Simulation summary

At the DFT (r2SCAN) level, orthorhombic Cd₃MgBa₂Ge₄ (#21) (remark: without LO-TO splitting) shows a highest-frequency Γ mode without LO–TO splitting of 240 cm^-1.
At the r²SCAN+rVV10 level, monoclinic C₄H₉ClO₂S (#14) shows an electron band mass of 6.00 m₀.
According to r²SCAN+rVV10 shifted to the HSE06 gap, BiInCl4 (C2/c) has a RI (long-wavelength limit) of 2.04, a high-frequency dielectric constant ε∞ of 4.18, a refractive index n (λ = 589 nm) of 2.14, a birefringence Δn at long wavelengths of 0.087, a birefringence Δn at 589 nm of 0.119 and a νd of 14.
According to hybrid DFT (HSE06), PbFCl-type barium hydride chloride has a theoretical bandgap energy of 4.4 eV.
According to hybrid DFT (HSE06), TiMo3Se2Te6 (P3m1) has a theoretical bandgap energy of 0.0 eV.
At the DFT (r2SCAN) level, tetragonal Al₃Rh₄Ti (#123) shows a colour parameter L* of 72, a CIELAB a* of -2, a b* value of -2 and a metric chroma C*ab of 3.
At the r²SCAN+rVV10 level, monoclinic PdRhSr₆ (#12) shows a 46 component of the elastic stiffness tensor in Voigt notation of -0.2 GPa.
At the DFT (r2SCAN) level, rhombohedral sodium hexafluoroarsenate (#148) shows an enthalpy of formation of -2.6 eV per atom.
According to r²SCAN+U, Co3(BO3)2 (P21212) has an effective hole mass parallel to a of 14 m₀, a hole effective mass along [001] of 26 m₀ and a mh* (∥ b) of 27 m₀.
At the r²SCAN+rVV10 level, monoclinic InPt₅Ba₁₂ (#12) shows an average volume per atom of 47 A^3/atom.
According to r²SCAN with HSE06 band edges, the Al_Zn defect in orthorhombic Zn₃LaAs₃ (#62) (4c position, (x, y, z) = (0.05, 0.25, 0.77), growth chemical potentials minimizing the defect's E_form) (remark: further charges may be stable) has a defect formation energy of the +1 charge state for EF at the valence band edge of 0.00 eV and a defect formation energy of the 0 charge state for EF at the valence band edge of 0.44 eV.
At the DFT (r2SCAN) level, triclinic ZnAgSi₃AsP₄ (#1) shows an average volume per atom of 20 A^3/atom.
At the hybrid DFT (HSE06) level, Nb3I8 (P3m1) shows a theoretical bandgap energy of 1.0 eV.
According to PBEsol+DMFT, the (110) surface of cubic InRh₂Mg (#225) (4.4 Å thick) has a maximum PM-phase persistent d-shell moment of 0.144 μB, a largest instantaneous d-shell moment m_inst of 1.104 μB and a quasiparticle mass enhancement of 1.260.
At the hybrid DFT (HSE06) level, Si2SeS3 (C2) (remark: doubtful: it includes the strain energy of another functional's geometry) shows a mixing enthalpy with respect to I4̄2d SiS₂ and I4̄2d SiSe₂ of 5.306 meV/atom.
At the DFT (r2SCAN) level, melilite-type Be₂Pr₂GeO₇ shows a Fröhlich polaron binding energy Ep (hole) of 372 meV and a binding energy Eb of the Frohlich electron polaron of 134 meV.
At the hybrid DFT (HSE06) level, tetragonal Al₂BAs₃ (#119) (under biaxial strain of +0.75% in the (001) plane) shows a theoretical bandgap energy of 1.6 eV.
According to rVV10, cubic Be₂C (beryllium carbide) (#225) has an enthalpy of formation of -0.2 eV per atom. In experiments on it, the formation enthalpy is -0.3911 eV/atom (298 K).
At the DFT (r2SCAN) level, a neutral Zn vacancy in RuZnSn4 (I4/mcm) (24-atom cell) (remark: doubtful) shows a mean density of states in a window of roughly ±0.4 eV centred on EF of 0.231 states/eV per atom.
According to hybrid DFT (HSE06), the V_Se⁰ defect (site 1 of 5) in trigonal Mo₂Ta₂S₃Se₅ (#156) (48-atom simulation cell) has a mean density of states in a window of roughly ±0.4 eV centred on EF of 0.327 states/eV per atom.
According to r²SCAN and r²SCAN+rVV10, Ag3NbTe4 (P-43m) has a maximum Pockels coefficient r_max of 0.50 pm/V, a maximum n³r of 9.62 pm/V, a highest n³r normalized by the relative permittivity in the field direction of 1.24 pm/V and a RI of 2.686.
According to DFT (r2SCAN), Cu2HgSiS4 (Pmn21) has an electron band mass of 0.23 m₀.
According to DFT (r2SCAN), monoclinic dysprosium oxide (#12) has a F_vib(50 K) of 56 meV/atom, a F_vib(100 K) of 53 meV/atom, a F_vib(200 K) of 41 meV/atom, a F_vib(298 K) of 21 meV/atom, a F_vib(600 K) of -78 meV/atom and a F_vib(1000 K) of -267 meV/atom.
According to DFT (LDA), A15 niobium has a mean density of states in a window of roughly ±0.2 eV centred on EF of 1.510 states/eV per atom.